Calculated properties

According to HSE06 with spin–orbit coupling, electrons in Ba4ZrTi3O12 (I4mm) has a 300 K Seebeck coefficient when doped to 1e+18 carriers per cubic centimeter of -503 μV K⁻¹, a 300 K Seebeck coefficient when doped to 1e+19 carriers per cubic centimeter of -308 μV K⁻¹, a 300 K Seebeck coefficient when doped to 1e+20 carriers per cubic centimeter of -134 μV K⁻¹ and a 300 K Seebeck coefficient when doped to 1e+21 carriers per cubic centimeter of -54 μV K⁻¹.
At the HSE06 with spin–orbit coupling level, electrons in potassium cuprate(III) (KCuO$_{2}$) (Cmcm) shows a 300 K Seebeck coefficient when doped to 1e+18 carriers per cubic centimeter of -645 μV K⁻¹, a 300 K Seebeck coefficient when doped to 1e+19 carriers per cubic centimeter of -447 μV K⁻¹, a 300 K Seebeck coefficient when doped to 1e+20 carriers per cubic centimeter of -255 μV K⁻¹ and a 300 K Seebeck coefficient when doped to 1e+21 carriers per cubic centimeter of -107 μV K⁻¹.
According to HSE06 with spin–orbit coupling, holes in NbSiAs (P4/nmm) has a 300 K Seebeck coefficient when doped to 1e+18 carriers per cubic centimeter of 2 μV K⁻¹, a 300 K Seebeck coefficient when doped to 1e+19 carriers per cubic centimeter of 3 μV K⁻¹, a 300 K Seebeck coefficient when doped to 1e+20 carriers per cubic centimeter of 7 μV K⁻¹ and a 300 K Seebeck coefficient when doped to 1e+21 carriers per cubic centimeter of 13 μV K⁻¹.
At the r2SCAN with spin–orbit coupling level, holes in GeSe2 (Fdd2) (remark: The holes are so heavy that they may hop rather than move in bands, which the calculation assumes) shows a 300 K Seebeck coefficient when doped to 1e+18 carriers per cubic centimeter of 725 μV K⁻¹, a 300 K Seebeck coefficient when doped to 1e+19 carriers per cubic centimeter of 527 μV K⁻¹, a 300 K Seebeck coefficient when doped to 1e+20 carriers per cubic centimeter of 330 μV K⁻¹ and a 300 K Seebeck coefficient when doped to 1e+21 carriers per cubic centimeter of 144 μV K⁻¹.
At the HSE06 with spin–orbit coupling level, electrons in PaCl5 (C2/c) (remark: The electrons are so heavy that they may hop rather than move in bands, which the calculation assumes) shows a 300 K Seebeck coefficient when doped to 1e+18 carriers per cubic centimeter of -816 μV K⁻¹, a 300 K Seebeck coefficient when doped to 1e+19 carriers per cubic centimeter of -618 μV K⁻¹, a 300 K Seebeck coefficient when doped to 1e+20 carriers per cubic centimeter of -419 μV K⁻¹ and a 300 K Seebeck coefficient when doped to 1e+21 carriers per cubic centimeter of -213 μV K⁻¹.
According to HSE06 with spin–orbit coupling, electrons in ScCuSi (Pnma) has a 300 K Seebeck coefficient when doped to 1e+18 carriers per cubic centimeter of 8 μV K⁻¹, a 300 K Seebeck coefficient when doped to 1e+19 carriers per cubic centimeter of 8 μV K⁻¹, a 300 K Seebeck coefficient when doped to 1e+20 carriers per cubic centimeter of 6 μV K⁻¹ and a 300 K Seebeck coefficient when doped to 1e+21 carriers per cubic centimeter of -12 μV K⁻¹.
At the HSE06 with spin–orbit coupling level, electrons in Ti$_{3}$O$_{5}$(SeO$_{3}$) (P1) shows a 300 K Seebeck coefficient when doped to 1e+18 carriers per cubic centimeter of -589 μV K⁻¹, a 300 K Seebeck coefficient when doped to 1e+19 carriers per cubic centimeter of -392 μV K⁻¹, a 300 K Seebeck coefficient when doped to 1e+20 carriers per cubic centimeter of -204 μV K⁻¹ and a 300 K Seebeck coefficient when doped to 1e+21 carriers per cubic centimeter of -77 μV K⁻¹.
At the HSE06 with spin–orbit coupling level, electrons in MgCdO2 (R-3m) shows a 300 K Seebeck coefficient when doped to 1e+18 carriers per cubic centimeter of -323 μV K⁻¹, a 300 K Seebeck coefficient when doped to 1e+19 carriers per cubic centimeter of -143 μV K⁻¹ and a 300 K Seebeck coefficient when doped to 1e+20 carriers per cubic centimeter of -38 μV K⁻¹.
At the r2SCAN with spin–orbit coupling level, holes in Ba$_{2}$SrB$_{6}$O$_{12}$ (R-3c) shows a 300 K Seebeck coefficient when doped to 1e+18 carriers per cubic centimeter of 720 μV K⁻¹, a 300 K Seebeck coefficient when doped to 1e+19 carriers per cubic centimeter of 522 μV K⁻¹, a 300 K Seebeck coefficient when doped to 1e+20 carriers per cubic centimeter of 322 μV K⁻¹ and a 300 K Seebeck coefficient when doped to 1e+21 carriers per cubic centimeter of 118 μV K⁻¹.
According to HSE06 with spin–orbit coupling, electrons in PbZnF6 (R-3) has a 300 K Seebeck coefficient when doped to 1e+18 carriers per cubic centimeter of -437 μV K⁻¹, a 300 K Seebeck coefficient when doped to 1e+19 carriers per cubic centimeter of -244 μV K⁻¹, a 300 K Seebeck coefficient when doped to 1e+20 carriers per cubic centimeter of -86 μV K⁻¹ and a 300 K Seebeck coefficient when doped to 1e+21 carriers per cubic centimeter of -21 μV K⁻¹.
According to r2SCAN with spin–orbit coupling, holes in RbVO$_{2}$(IO$_{3}$)$_{2}$ (P-1) (remark: The holes are so heavy that they may hop rather than move in bands, which the calculation assumes) has a 300 K Seebeck coefficient when doped to 1e+18 carriers per cubic centimeter of 727 μV K⁻¹, a 300 K Seebeck coefficient when doped to 1e+19 carriers per cubic centimeter of 528 μV K⁻¹, a 300 K Seebeck coefficient when doped to 1e+20 carriers per cubic centimeter of 329 μV K⁻¹ and a 300 K Seebeck coefficient when doped to 1e+21 carriers per cubic centimeter of 119 μV K⁻¹.
At the HSE06 with spin–orbit coupling level, holes in C$_{6}$H$_{8}$BKN$_{4}$ (Cmc2$_{1}$) (remark: The holes are so heavy that they may hop rather than move in bands, which the calculation assumes) shows a 300 K Seebeck coefficient when doped to 1e+18 carriers per cubic centimeter of 772 μV K⁻¹, a 300 K Seebeck coefficient when doped to 1e+19 carriers per cubic centimeter of 574 μV K⁻¹, a 300 K Seebeck coefficient when doped to 1e+20 carriers per cubic centimeter of 377 μV K⁻¹ and a 300 K Seebeck coefficient when doped to 1e+21 carriers per cubic centimeter of 186 μV K⁻¹.
According to HSE06 with spin–orbit coupling, electrons in BiTeSe (C2/m) has a 300 K Seebeck coefficient when doped to 1e+18 carriers per cubic centimeter of -46 μV K⁻¹, a 300 K Seebeck coefficient when doped to 1e+19 carriers per cubic centimeter of -121 μV K⁻¹ and a 300 K Seebeck coefficient when doped to 1e+20 carriers per cubic centimeter of -75 μV K⁻¹.
According to r2SCAN with spin–orbit coupling, electrons in magnesium germanium phosphide (MgGeP$_{2}$) (P-4m2) (remark: The undoped crystal's own electrons and holes change the coefficient by 10 μV/K or more up to 10¹⁸ per cm³ at 600 K and up to 10¹⁹ at 900 K, and the second set's often at heavier doping and lower temperature too. Those values hang on the gap, and on giving electrons and holes the same relaxation time. r2SCAN usually makes a gap too narrow. HSE06 gives these bands a gap of 1.01 eV) has a 300 K Seebeck coefficient when doped to 1e+18 carriers per cubic centimeter of -383 μV K⁻¹, a 300 K Seebeck coefficient when doped to 1e+19 carriers per cubic centimeter of -195 μV K⁻¹ and a 300 K Seebeck coefficient when doped to 1e+20 carriers per cubic centimeter of -63 μV K⁻¹.
According to HSE06 with spin–orbit coupling, holes in BaP$_{8}$ (P-1) has a 300 K Seebeck coefficient when doped to 1e+18 carriers per cubic centimeter of 546 μV K⁻¹, a 300 K Seebeck coefficient when doped to 1e+19 carriers per cubic centimeter of 349 μV K⁻¹, a 300 K Seebeck coefficient when doped to 1e+20 carriers per cubic centimeter of 167 μV K⁻¹ and a 300 K Seebeck coefficient when doped to 1e+21 carriers per cubic centimeter of 33 μV K⁻¹.
At the r2SCAN with spin–orbit coupling level, holes in YSc$_{3}$O$_{6}$ (Ia-3) shows a 300 K Seebeck coefficient when doped to 1e+18 carriers per cubic centimeter of 735 μV K⁻¹, a 300 K Seebeck coefficient when doped to 1e+19 carriers per cubic centimeter of 537 μV K⁻¹, a 300 K Seebeck coefficient when doped to 1e+20 carriers per cubic centimeter of 338 μV K⁻¹ and a 300 K Seebeck coefficient when doped to 1e+21 carriers per cubic centimeter of 144 μV K⁻¹.
According to HSE06 with spin–orbit coupling, electrons in antimony telluroiodide (SbTeI) (C2/m) has a 300 K Seebeck coefficient when doped to 1e+18 carriers per cubic centimeter of -399 μV K⁻¹, a 300 K Seebeck coefficient when doped to 1e+19 carriers per cubic centimeter of -206 μV K⁻¹, a 300 K Seebeck coefficient when doped to 1e+20 carriers per cubic centimeter of -66 μV K⁻¹ and a 300 K Seebeck coefficient when doped to 1e+21 carriers per cubic centimeter of -22 μV K⁻¹.
According to r2SCAN with spin–orbit coupling, electrons in Na$_{3}$TlO$_{2}$ (Pnma) has a 300 K Seebeck coefficient when doped to 1e+18 carriers per cubic centimeter of -533 μV K⁻¹, a 300 K Seebeck coefficient when doped to 1e+19 carriers per cubic centimeter of -336 μV K⁻¹, a 300 K Seebeck coefficient when doped to 1e+20 carriers per cubic centimeter of -153 μV K⁻¹ and a 300 K Seebeck coefficient when doped to 1e+21 carriers per cubic centimeter of -30 μV K⁻¹.
According to r2SCAN with spin–orbit coupling, holes in bismuth(III) arsenate (BiAsO$_{4}$) (P2$_{1}$/c) has a 300 K Seebeck coefficient when doped to 1e+18 carriers per cubic centimeter of 686 μV K⁻¹, a 300 K Seebeck coefficient when doped to 1e+19 carriers per cubic centimeter of 488 μV K⁻¹, a 300 K Seebeck coefficient when doped to 1e+20 carriers per cubic centimeter of 293 μV K⁻¹ and a 300 K Seebeck coefficient when doped to 1e+21 carriers per cubic centimeter of 120 μV K⁻¹.
At the HSE06 with spin–orbit coupling level, electrons in BiTaF$_{8}$ (P2$_{1}$/m) shows a 300 K Seebeck coefficient when doped to 1e+18 carriers per cubic centimeter of -650 μV K⁻¹, a 300 K Seebeck coefficient when doped to 1e+19 carriers per cubic centimeter of -452 μV K⁻¹, a 300 K Seebeck coefficient when doped to 1e+20 carriers per cubic centimeter of -258 μV K⁻¹ and a 300 K Seebeck coefficient when doped to 1e+21 carriers per cubic centimeter of -88 μV K⁻¹.
At the r2SCAN with spin–orbit coupling level, electrons in La3SbO7 (Cmcm) shows a 300 K Seebeck coefficient when doped to 1e+18 carriers per cubic centimeter of -434 μV K⁻¹, a 300 K Seebeck coefficient when doped to 1e+19 carriers per cubic centimeter of -241 μV K⁻¹, a 300 K Seebeck coefficient when doped to 1e+20 carriers per cubic centimeter of -86 μV K⁻¹ and a 300 K Seebeck coefficient when doped to 1e+21 carriers per cubic centimeter of -22 μV K⁻¹.
According to HSE06 with spin–orbit coupling, holes in AgGaSnTe$_{4}$ (I-4) has a 300 K Seebeck coefficient when doped to 1e+18 carriers per cubic centimeter of 324 μV K⁻¹, a 300 K Seebeck coefficient when doped to 1e+19 carriers per cubic centimeter of 158 μV K⁻¹, a 300 K Seebeck coefficient when doped to 1e+20 carriers per cubic centimeter of 83 μV K⁻¹ and a 300 K Seebeck coefficient when doped to 1e+21 carriers per cubic centimeter of 40 μV K⁻¹.
According to r2SCAN with spin–orbit coupling, holes in BiP3O9 (C2221) (remark: The holes are so heavy that they may hop rather than move in bands, which the calculation assumes) has a 300 K Seebeck coefficient when doped to 1e+18 carriers per cubic centimeter of 814 μV K⁻¹, a 300 K Seebeck coefficient when doped to 1e+19 carriers per cubic centimeter of 616 μV K⁻¹, a 300 K Seebeck coefficient when doped to 1e+20 carriers per cubic centimeter of 418 μV K⁻¹ and a 300 K Seebeck coefficient when doped to 1e+21 carriers per cubic centimeter of 217 μV K⁻¹.
According to HSE06 with spin–orbit coupling, holes in stibnite antimony(III) sulfide (Pnma) has a 300 K Seebeck coefficient when doped to 1e+18 carriers per cubic centimeter of 474 μV K⁻¹, a 300 K Seebeck coefficient when doped to 1e+19 carriers per cubic centimeter of 285 μV K⁻¹, a 300 K Seebeck coefficient when doped to 1e+20 carriers per cubic centimeter of 150 μV K⁻¹ and a 300 K Seebeck coefficient when doped to 1e+21 carriers per cubic centimeter of 64 μV K⁻¹.